Computed values

Pb2ScSbO6 (Imm2) was studied in LDA, where its harmonic mean of the directional hole effective masses equals 0.669 m0. Al5W (P6_322) was studied in LDA (VWN), where its density of electronic states g(E) within roughly 0.4 eV on either side of the Fermi level equals 0.186 states/eV per atom. natisite-type lithium vanadyl silicate was studied in r2SCAN, where its density equals 3.21 g/cc, its decomposition energy ΔEd (compound minus competing phases) equals -7 meV atom⁻¹ and its E_coh per atom equals 5.69 eV per atom. Within PBEsol, chalcopyrite AISe is found to have a lowest ω_opt(Γ) (< 0 if imaginary) of 25.43 1/cm. Sm2Ti2O7 (P21) was studied in r2SCAN, where its ΔEf equals -3.63 eV per atom. Within r2SCAN, Al2RbPS6 (I422) is found to have a density of 2.06 g/cc and an E_coh per atom of 3.95 eV per atom. K3Cu3P2 (R-3m) was studied in r2SCAN+rVV10, where its orientation-averaged dn/dp equals 44.56 10⁻³ per GPa, its maximum stress-optic coefficient equals 103.8 per TPa, its maximum M2 (longitudinal acoustic mode) equals 188.89 10⁻¹⁵ s³/kg and its largest Brillouin scattering figure of merit n⁷p²/ρv equals 1785.1 10⁻⁹ m² s/kg. Mg4TbLi2 (I4/mmm) was studied in r2SCAN, where its density equals 2.76 g/cc and its DOS(EF) equals 0.472 per eV per atom. Experimentally, unstrained ZnS (2H, P63mc) has a band gap of 3.91 eV (2 K, gap at Gamma). wurtzite ZnS (P63mc) (-3.6% biaxial strain in the (11-20) plane, other dimensions held) was studied in revPBE, where its calculated band-gap energy equals 2.40 eV. LuSiGeNbO8 (I-4m2) (at 4 GPa) was studied in PBE, where its total (electronic + ionic) dielectric constant equals 16.3. Tl-1201 (CuSr2TlO5) (P4/mmm) was studied in r2SCAN, where its density equals 7.11 g/cc, its E_coh per atom equals 4.44 eV per atom and its DOS(EF) equals 0.32 per eV per atom. Within r2SCAN, Ir2Pa2Y3 (C2) is found to have a max. atomic moment of 0.57 μ_B, a net magnetization of 0.13 T and an absolute DOS spin polarization at EF of 20 %.